## CsLiAgCl3 [Cmcm, No. 63]
r²SCAN with spin–orbit coupling results
valence spin splitting: 0.00 meV
valence spin splitting coefficient α: 0.00 eV Å
conduction spin splitting: 0.00 meV
conduction spin splitting coefficient α: 0.00 eV Å

## CeAsS [Pnma, No. 62]
r²SCAN results
density: 5.94 g/cm³
energy above competing phases: -93 meV/atom
cohesive energy: 5.09 eV/atom
states at Fermi level: 0.21 per eV per atom

## MgBeS2 [I-42d, No. 122], temp. 600 K
r²SCAN results
median free path (heat carriers): 38 nm
median speed (heat carriers): 3.8 km/s
median lifetime (heat carriers): 8.9 ps

## Cu2Zn6Al [C2/m]
r²SCAN results
interband ε2 (0.5 eV): 135
interband ε2 (0.75 eV): 60
interband ε2 (1 eV): 44
interband ε2 (1.25 eV): 36
interband ε2 (1.5 eV): 31
interband ε2 (2 eV): 18

## Bi2PtO4 [P4/ncc, No. 130]
HSE results
calculated least direct gap: 0.77 eV
calculated band gap with spin-orbit coupling: 0.23 eV
calculated least direct gap with spin-orbit coupling: 0.43 eV

## ZrTiZnIn [P4mm]
r²SCAN results
elastic constant (C11): 157 GPa
elastic constant (C12): 67.1 GPa
elastic constant (C13): 82.4 GPa
elastic constant (C33): 149 GPa
elastic constant (C44): 83.8 GPa
elastic constant (C66): 45.6 GPa

## ordered Ga0.5Al0.5Sb [R3m, No. 160]
HSE06+D3 results
formation energy: -0.2 eV/atom

## Mo2Fe6P3 [Pmmn, No. 59]
r²SCAN results
formation energy: -0.3 eV/atom

## wurtz-stannite Cu2HgSiS4, Li_Hg
r²SCAN with HSE06 band edges results
transition level above valence band (0/-1): 0.07 eV
transition level below conduction band (0/-1): 1.57 eV

## AgGa2Al5 [I4/mmm]
r²SCAN results
plasma frequency: 8.29 eV
rms Fermi velocity: 11.8 ×10⁵ m/s
resistivity times mean free path: 8.88 ×10⁻¹⁶ Ω m²
lowest plasma frequency: 8.26 eV
highest plasma frequency: 8.37 eV
resistivity times mean free path along best axis: 8.72 ×10⁻¹⁶ Ω m²

## AuAl [Pnma, No. 62]
HISS results
remark: doubtful: it relaxed to a cell whose proportions differ from the given one's by over 8%
lowest optical phonon at the zone centre (negative if imaginary): 39.93 cm⁻¹

## ordered YSe0.25S0.75 [P63/mmc, No. 194]
r²SCAN results
daylight through a 10 nm film: 63 %
width of hyperbolic range: 0.14 eV
mean interband ε2 from 800 to 2500 nm: 33